## CdS (P63/mmc, No. 194)
PBE results
remark: doubtful: it includes the strain energy of another functional's geometry
energy relative to the wurtzite structure: 179.3 meV/atom